When Y2TaB6 (space group P6/mmm) is calculated with r2SCAN, the reflectance (λ = 450 nm) is 43 %, the reflectance (λ = 550 nm) is 47 %, the reflectance (λ = 633 nm) is 48 % and the reflectance (λ = 650 nm) is 48 %. When AgAs₂CuLa₂O₂ (space group P4̄m2, #115) is calculated with r2SCAN, the reflectance (λ = 450 nm) is 31 %, the reflectance (λ = 550 nm) is 27 %, the reflectance (λ = 633 nm) is 21 % and the reflectance (λ = 650 nm) is 20 %. We ran r2SCAN on Ru₃Ta₄V (space group Pmmm, #47) and found that its reflectance (λ = 450 nm) is 56 %, its reflectance (λ = 550 nm) is 57 %, its reflectance (λ = 633 nm) is 58 % and its reflectance (λ = 650 nm) is 58 %. We ran r2SCAN on Ag₆ScZn₅ (space group Cmmm, #65) and found that its reflectance (λ = 450 nm) is 68 %, its reflectance (λ = 550 nm) is 69 %, its reflectance (λ = 633 nm) is 70 % and its reflectance (λ = 650 nm) is 70 %. We ran r2SCAN on Au₆GaZn₈ (space group R3̄, #148) and found that its reflectance (λ = 450 nm) is 62 %, its reflectance (λ = 550 nm) is 63 %, its reflectance (λ = 633 nm) is 66 % and its reflectance (λ = 650 nm) is 66 %. We ran r2SCAN on AuRu₂Y₃ (space group P4/mmm, #123) and found that its reflectance (λ = 450 nm) is 43 %, its reflectance (λ = 550 nm) is 49 %, its reflectance (λ = 633 nm) is 50 % and its reflectance (λ = 650 nm) is 52 %. When Ca₂PPt₆ (space group C2/m, #12) is calculated with r2SCAN, the reflectance (λ = 450 nm) is 50 %, the reflectance (λ = 550 nm) is 56 %, the reflectance (λ = 633 nm) is 62 % and the reflectance (λ = 650 nm) is 63 %. We ran r2SCAN+rVV10 on Dy₆FeSb₂ (space group P6̄2m, #189) and found that its reflectance (λ = 450 nm) is 36 %, its reflectance (λ = 550 nm) is 40 %, its reflectance (λ = 633 nm) is 45 % and its reflectance (λ = 650 nm) is 46 %. We ran r2SCAN on Hf5MoN6 (space group C2/m) and found that its reflectance (λ = 450 nm) is 66 %, its reflectance (λ = 550 nm) is 69 %, its reflectance (λ = 633 nm) is 72 % and its reflectance (λ = 650 nm) is 72 %. When CaPd6Sn6 (space group Immm) is calculated with r2SCAN, the reflectance (λ = 450 nm) is 55 %, the reflectance (λ = 550 nm) is 56 %, the reflectance (λ = 633 nm) is 57 % and the reflectance (λ = 650 nm) is 56 %. When GaLa₃Sn₆ (space group Cmmm, #65) is calculated with r2SCAN, the reflectance (λ = 450 nm) is 55 %, the reflectance (λ = 550 nm) is 56 %, the reflectance (λ = 633 nm) is 60 % and the reflectance (λ = 650 nm) is 60 %. When AlCuIrSc (space group F4̄3m, #216) is calculated with r2SCAN, the reflectance (λ = 450 nm) is 40 %, the reflectance (λ = 550 nm) is 37 %, the reflectance (λ = 633 nm) is 49 % and the reflectance (λ = 650 nm) is 53 %. When Ge₂Pd₂Yb (space group I4/mmm, #139) is calculated with r2SCAN, the reflectance (λ = 450 nm) is 37 %, the reflectance (λ = 550 nm) is 54 %, the reflectance (λ = 633 nm) is 58 % and the reflectance (λ = 650 nm) is 60 %. We ran r2SCAN on La₃Pd₂Rh₇ (space group R3̄m, #166) and found that its reflectance (λ = 450 nm) is 56 %, its reflectance (λ = 550 nm) is 60 %, its reflectance (λ = 633 nm) is 63 % and its reflectance (λ = 650 nm) is 64 %. When BPd₃Zn (space group Cc, #9) is calculated with r2SCAN, the reflectance (λ = 450 nm) is 47 %, the reflectance (λ = 550 nm) is 49 %, the reflectance (λ = 633 nm) is 50 % and the reflectance (λ = 650 nm) is 51 %. We ran r2SCAN on CuN₂Ti₄Zn (space group P6̄m2, #187) and found that its reflectance (λ = 450 nm) is 51 %, its reflectance (λ = 550 nm) is 47 %, its reflectance (λ = 633 nm) is 50 % and its reflectance (λ = 650 nm) is 50 %. We ran r2SCAN on SrNb4O6 (space group P4/mmm) and found that its reflectance (λ = 450 nm) is 30 %, its reflectance (λ = 550 nm) is 45 %, its reflectance (λ = 633 nm) is 42 % and its reflectance (λ = 650 nm) is 41 %. We ran r2SCAN on Al₃La₂Pt₄Sc (space group P4̄m2, #115) and found that its reflectance (λ = 450 nm) is 43 %, its reflectance (λ = 550 nm) is 48 %, its reflectance (λ = 633 nm) is 51 % and its reflectance (λ = 650 nm) is 51 %. We ran r2SCAN on Ag₂Al₄Ga₃ (space group C2/m, #12) and found that its reflectance (λ = 450 nm) is 83 %, its reflectance (λ = 550 nm) is 81 %, its reflectance (λ = 633 nm) is 83 % and its reflectance (λ = 650 nm) is 84 %. We ran r2SCAN on CaSn₃Sr (space group Cmcm, #63) and found that its reflectance (λ = 450 nm) is 48 %, its reflectance (λ = 550 nm) is 42 %, its reflectance (λ = 633 nm) is 46 % and its reflectance (λ = 650 nm) is 47 %. We ran r2SCAN+rVV10 on BiInSn₂ (space group I4/mmm, #139) and found that its reflectance (λ = 450 nm) is 88 %, its reflectance (λ = 550 nm) is 88 %, its reflectance (λ = 633 nm) is 88 % and its reflectance (λ = 650 nm) is 88 %. We ran r2SCAN on C₄Hf₈N (space group R3̄m, #166) and found that its reflectance (λ = 450 nm) is 38 %, its reflectance (λ = 550 nm) is 48 %, its reflectance (λ = 633 nm) is 46 % and its reflectance (λ = 650 nm) is 46 %. We ran r2SCAN+rVV10 on As₃Ba₂Cu₂ (space group Cmcm, #63) and found that its reflectance (λ = 450 nm) is 39 %, its reflectance (λ = 550 nm) is 35 %, its reflectance (λ = 633 nm) is 35 % and its reflectance (λ = 650 nm) is 34 %.